potassium octafluororhenate(VI) (K₂ReF₈) (Pnma, no. 62) | r2SCAN meta-GGA | theoretical bandgap energy 1.80 eV
silicon disulfide (SiS₂) (C2/c, no. 15) | DD-r2SCANH | theoretical bandgap energy 5.01 eV
barium orthogermanate (Ba₂GeO₄) (Pnma, no. 62) | GGA-PBEsol | theoretical bandgap energy 4.24 eV
GaAlAs₂ (gallium aluminum arsenide) (P3m1, no. 156), (0001) biaxial strain, ε∥ = +1.5%, ε⊥ = 0 | r2SCAN+D3(BJ) | theoretical bandgap energy 1.06 eV